{"formula": "Rh₃BiS₆", "sg": "R3̄, No. 148", "xc": "r2SCAN+rVV10", "unit cell volume (hexagonal axes) [Å³]": 623.1, "number of formula units Z": 3, "volume per atom [Å³]": 20.77}
{"formula": "Ti₂CuAs₃", "sg": "P4̄m2, No. 115", "xc": "N12", "volume of the conventional unit cell [Å³]": 91.13, "number of atoms in the cell": 6}
{"formula": "TcBa₂S₄", "sg": "I4/mmm, No. 139", "xc": "r2SCAN", "conventional cell volume (14 atoms) [Å³]": 343.3, "volume per atom [Å³]": 24.52}
{"formula": "ordered Cd₀.₅Hg₀.₅S", "sg": "P3m1, No. 156", "xc": "PBEsol", "conventional cell volume [Å³]": 100.7, "number of atoms in the cell": 4}
{"formula": "SrTa2O6", "sg": "P-31m", "xc": "r2SCAN", "unit cell volume [Å³]": 129.8, "number of atoms in the cell": 9}
{"formula": "Ba2Ca2Au4BiSb3", "sg": "Cm", "xc": "PBEsol", "volume of the conventional unit cell (Z = 2) [Å³]": 652.5}
{"formula": "CuZr₆Sb₂", "sg": "P6̄2m, No. 189", "xc": "r2SCAN", "volume of the unit cell (Z = 1) [Å³]": 194.8}
{"formula": "Sr₄GeTeI₂", "sg": "P2/m, No. 10", "xc": "PBE0", "unit cell volume (8 atoms) [Å³]": 312.8, "volume per atom [Å³]": 39.10}
{"formula": "AlLuO₃", "sg": "I4/mcm, No. 140", "xc": "PBEsol", "unit cell volume (Z = 4) [Å³]": 193.0}
{"formula": "AuLaBa₂", "sg": "P4mm, No. 99", "xc": "r2SCAN+rVV10", "conventional cell volume (Z = 1) [Å³]": 166.5}
{"formula": "RhMgSc₄", "sg": "F4̄3m, No. 216", "xc": "r2SCAN", "unit-cell volume (96 atoms) [Å³]": 2129, "volume per atom [Å³]": 22.18}
{"formula": "Cu₂LaMgGe₂", "sg": "P3̄m1, No. 164", "xc": "SevenNet-l3i5 (machine-learned potential)", "cell volume V [Å³]": 111.1, "number of formula units Z": 1}
{"formula": "RhNb", "sg": "Pmma, No. 51", "xc": "r2SCAN", "unit cell volume [Å³]": 62.88, "number of formula units Z": 2, "volume per atom [Å³]": 15.72}
{"formula": "Rb2In2PbSn", "sg": "P4mm", "xc": "PBEsol", "unit cell volume [Å³]": 213.3, "number of formula units Z": 1}
{"formula": "AlCs₂H₄F", "sg": "P4/mmm, No. 123", "xc": "HSE06", "conventional cell volume [Å³]": 162.1, "number of atoms in the cell": 8}
{"formula": "CaPtO3", "sg": "Cmcm", "xc": "PBEsol", "unit-cell volume (Z = 4) [Å³]": 226.6}
{"formula": "CaZn2O3", "sg": "Immm", "xc": "PBEsol", "unit cell volume [Å³]": 137.6, "number of formula units Z": 2}
{"formula": "VSe₂O₆", "sg": "P2₁/c, No. 14", "xc": "PBE+U", "conventional cell volume [Å³]": 286.4, "number of atoms in the cell": 18, "volume per atom [Å³]": 15.91}
{"formula": "PbCs₂Te₂", "sg": "Ibam, No. 72", "xc": "PET-OMAD-S+D3(BJ) (machine-learned potential)", "conventional cell volume [Å³]": 916.5, "number of atoms in the cell": 20}
{"formula": "orthorhombic MnBiO₃", "xc": "PBE", "volume of the conventional unit cell [Å³]": 249.6, "number of atoms in the cell": 20}
{"formula": "NbAsO₅", "sg": "P1̄, No. 2", "xc": "r2SCAN", "unit cell volume [Å³]": 148.0, "number of atoms in the cell": 14}
{"formula": "HfGe", "sg": "Pnma, No. 62", "xc": "r2SCAN", "cell volume [Å³]": 145.3, "number of formula units Z": 4}
{"formula": "SnPb₄S₄Se", "sg": "R3m, No. 160", "xc": "HSE06", "volume of the conventional unit cell (hexagonal axes) [Å³]": 801.4, "number of formula units Z": 3, "volume per atom [Å³]": 26.71}
{"formula": "Al2B4N5P", "sg": "Cm", "xc": "r2SCAN+rVV10", "volume of the conventional unit cell [Å³]": 287.6, "number of formula units Z": 2}